DFT results

LiNaAg$_2$Se$_2$ (P$\bar{3}$m1) by MS-PBEl → unit cell volume 125.6 Å³, number of atoms in the cell 6
Ca2Ta2O7 (C2/m) by DFT (LDA) → unit cell volume 338.7 Å³, number of formula units Z 2
Zr$_2$MoAu (Fm$\bar{3}$m) by DFT (LDA) → unit cell volume 289.4 Å³, number of atoms in the cell 16
(N$_2$O$_4$)(Br$_2$) (P$\bar{1}$) by r2SCAN+D4 → unit cell volume (Z = 1) 153.3 Å³
Sc$_5$BiTe$_4$ (Immm) by PET-MAD-S 1.6 (machine-learned potential) → unit cell volume (20 atoms) 515.1 Å³
SnGe$_2$Si$_5$ (Pmm2) by DFT-PBEsol → unit cell volume 178.0 Å³, number of atoms in the cell 8
SrCaCu$_2$Ga$_2$ (P$\bar{3}$m1) by DFT-PBEsol → unit cell volume 126.5 Å³, number of atoms in the cell 6
B$_5$N$_4$P (I$\bar{4}$m2) by GFN1-xTB (tight binding) → unit cell volume (20 atoms) 139.9 Å³
BaAg$_2$SiS$_4$ (I222) by DFT-r2SCAN → unit cell volume 370.9 Å³, number of formula units Z 2, volume per atom 23.18 Å³
Zn$_6$Te$_5$Se (P$\bar{4}$m2) by DFT-PBEsol → unit cell volume (Z = 1) 323.2 Å³, volume per atom 26.94 Å³
Sr3La3AlGa2Si3 (C2) by HSEsol → unit cell volume 660.3 Å³, number of atoms in the cell 24
AgInTe2 (I-42d) by PET-OMat-S (machine-learned potential) → unit cell volume (Z = 4) 561.3 Å³, volume per atom 35.08 Å³
Co$_5$Al$_2$In (I4/mmm) by DFT-HSE06 (remark: doubtful) → unit cell volume (16 atoms) 214.2 Å³, volume per atom 13.39 Å³
chalcopyrite ZnSiAs$_2$ by DFT-r2SCAN → unit cell volume 343.4 Å³, number of atoms in the cell 16
NiAlP (F$\bar{4}$3m) by AM05 → unit cell volume 159.2 Å³, number of formula units Z 4
Ag$_3$PS$_4$ (P$\bar{4}$3m) by DFT-PBEsol → unit cell volume (8 atoms) 167.2 Å³